formula & space group & system & functional & free-carrier plasma frequency ωp [eV] \\
\hline
monoclinic Ni2GeSi & P21/m & - & r2SCAN, from the optical spectrum & 5.30 \\
tetragonal Ta2Si (ditantalum silicide) & I4/mcm & - & r2SCAN, from the optical spectrum & 3.65 \\
Th7Te12 & P-6 & - & r2SCAN+rVV10, from the optical spectrum & 1.28 \\
tetragonal ScAu2 & I4/mmm & - & r2SCAN, from the optical spectrum & 4.61 \\
NaSc3S4 & R-3m & wavelength: 633, thickness: 10 & PBEsol, from the optical spectrum & 3.25 \\